crystal  symmetry  method  remark  result
intermetallic MnAl2Sn  P1  r2SCAN  -  total magnetic moment 0.00 μB per formula unit
Zr4VSb3  Cmcm  PBE  -  M_tot 0.00 μB per formula unit
MnPb  P213  HISS  another spin order may be lower  M_tot 4.38 μB per formula unit
intermetallic FePt2Mn  Pmmm  HISS  not the ground state; doubtful: the cell isn't fully relaxed  magnetic moment 8.58 μB/formula unit
Ti16C8BiAs7  P-6m2  r2SCAN  -  total spin moment 0.00 μB/formula unit
lanthanum iron manganese silicide LaFeMnSi2  I-4m2  SCAN  other calculations of this phase find no net moment  net magnetic moment per f.u. 5.72 Bohr magnetons
intermetallic La2Ni3  Cmcm  r2SCAN  the magnetic order is undecided  magnetic moment per formula unit 0.00 μB
magnesium manganese germanide MgMn6Ge6  P6/mmm  r2SCAN+rVV10  other calculations of this phase find no net moment  total spin moment per formula unit 13.88 μB
niobium nickel selenide NbNi3Se5  C2/m  r2SCAN+rVV10  -  magnetic moment 0.30 μB/formula unit
lanthanum phosphide La4P3  R-3m  r2SCAN+rVV10  -  total spin moment 0.00 μB per formula unit
barium indium arsenide Ba5In2As  I4/mcm  r2SCAN  -  total spin moment 0.33 μB per formula unit
AuGe4  Ccce  r2SCAN  -  total magnetic moment per formula unit 0.00 μB
Sr2CuSi2O7  P-42_1m  r2SCAN0  other calculations of this phase find no net moment  total magnetic moment 1.00 μB per formula unit
ZrNiP  P-6m2  PBEsol  -  net moment 0.00 μB/formula unit
ScTeSe4  C2/m  r2SCAN+rVV10  -  net magnetic moment 0.00 μB/formula unit
intermetallic CoRh2Au  I-4m2  SCAN  another spin order may be lower  magnetic moment 4.16 μB per formula unit